First-principles data

HSE06 hybrid DFT gives W on Hf's site in monoclinic HfO2 [P21/c] a (2+/1+) level relative to the valence band maximum of 2.79 eV, a (2+/1+) level's depth below the conduction band minimum of 2.90 eV, a (1+/0) level relative to the valence band maximum of 3.46 eV, a (1+/0) level's depth below the conduction band minimum of 2.22 eV, a (0/1-) level relative to the valence band maximum of 4.91 eV and a (0/1-) level's depth below the conduction band minimum of 0.78 eV.